Simulation summary

formula & symmetry & functional & result \\
\hline
Sc$_2$InAlN$_4$ (scandium indium aluminum nitride) & C2/m, no. 12 & PET-OMat-S (machine-learned potential) & volume of the unit cell 178.4 Å³; number of formula units Z 2 \\
RuNiAl$_2$ intermetallic & P4/mmm, no. 123 & MACE-MPA-0 (machine-learned potential) & volume of the conventional unit cell (Z = 1) 51.62 Å³ \\
SiGe & I212121 & DFT-PBEsol & unit cell volume 340.6 Å³; number of formula units Z 8; volume per atom 21.29 Å³ \\
HfNb$_5$N$_6$ (hafnium niobium nitride) & C2/m, no. 12 & DFT-r2SCAN & volume of the unit cell (Z = 2) 261.7 Å³; volume per atom 10.90 Å³ \\
BaZn2O3 & Immm & MACE-MPA-0 (machine-learned potential) & unit cell volume 167.2 Å³; number of formula units Z 2 \\
In$_4$AlN$_5$ (indium aluminum nitride) & Cm, no. 8 & SG4 & cell volume (20 atoms) 286.0 Å³ \\
In$_2$AlGaS$_4$ (indium aluminum gallium sulfide) & I$\bar{4}$2m, no. 121 & DFT (LDA) & volume of the conventional unit cell 343.8 Å³; number of formula units Z 2 \\
ZrTi$_3$Au$_4$Al$_4$ intermetallic & C2/m, no. 12 & PET-OMat-S (machine-learned potential) & cell volume V 408.1 Å³; number of atoms in the cell 24; volume per atom 17.00 Å³ \\
MgCd5Te6 & P3m1 & DFT-PBEsol & volume of the unit cell (Z = 1) 408.7 Å³ \\
Na$_2$SiO$_3$ (sodium metasilicate) & Cmc2$_1$, no. 36 & DFT-PBEsol & unit cell volume (24 atoms) 307.5 Å³ \\
Hf2ZrPd9 & P4/mmm & DFT-r2SCAN & unit-cell volume 190.1 Å³; number of formula units Z 1 \\
MgZr$_3$Al$_3$ intermetallic & P$\bar{6}$m2, no. 187 & DFT-r2SCAN & cell volume (7 atoms) 136.9 Å³ \\
MnFe$_3$P$_2$ (manganese iron phosphide) & Pmc2$_1$, no. 26 & DFT-r2SCAN & unit-cell volume (12 atoms) 136.0 Å³; volume per atom 11.33 Å³ \\
Hf$_3$CN$_2$ & Immm, no. 71 & DFT-r2SCAN & unit cell volume 142.2 Å³; number of formula units Z 2 \\
CuNbN$_2$ (copper niobium nitride) & C2/m, no. 12 & r2SCAN+rVV10 & unit cell volume (16 atoms) 196.8 Å³ \\
Ta$_3$FeH$_8$ (tantalum iron hydride) & Pm$\bar{3}$m, no. 221 & DFT-r2SCAN & conventional cell volume 86.88 Å³; number of formula units Z 1 \\